{"compound": "Ta7NbN6", "space_group": "C2/m", "method": "PET-OMat-S (machine-learned potential)", "cell volume (28 atoms) [Å³]": 336.3}